| compound | space group | theory | enthalpy of formation [eV per atom] |
|---|---|---|---|
| Ga2InNSb2 | No. 44 | PET-MAD-S 1.6 (machine-learned potential) | -0.1 |
| Pb2CdTeO6 | No. 15 | r²SCAN | -1.3 |
| Mg3WN4 | I4/mmm | r²SCAN | -0.9 |
| TlTaS3 | Pnma | r²SCAN | -1.0 |
| ZnMnF6 | No. 148 | r2SCAN+U | -2.6 |
| half-Heusler MgPtSb | F-43m | PET-OMat-S (machine-learned potential) | -0.7 |
| Li2CuRh3S6 | No. 148 | PET-OMat-S (machine-learned potential) | -0.6 |
| Pb15NiS32 | No. 5 | HSE | -0.3 |
| ordered In0.5Ga0.5N | No. 122 | r2SCANh | -0.4 |
| LaIrSn3 | No. 107 | r²SCAN | -0.6 |
| cubic Laves phase SrPd2 | No. 227 | optB86b-vdW | -0.7 |
| Sc3Pd2Ga | No. 123 | r²SCAN | -0.8 |